According to r2SCAN+rVV10, tetragonal La₈CdSn₅ intermetallic (space group I4̄, #82) has a magnetic moment per formula unit of 0.00 μB.
At the AM05 level, cubic Laves phase LaRh₂ shows a magnetic moment per formula unit of 0.00 μB.